Task: estimate the r²SCAN result for Zn₃TeO₆ (C2/c, monoclinic).
Answer: formation energy relative to the convex hull 0.0 meV per atom, cohesive energy Ec 3.85 eV per atom, ρ_calc 6.07 g/cm3 and DFT+SOC formation energy -1.465 eV per atom

Q: What does r²SCAN give for ordered Hf₀.₂₅Ti₀.₇₅As (P3m1, trigonal)?
A: The N(EF) including spin-orbit coupling is 0.43 per eV per atom.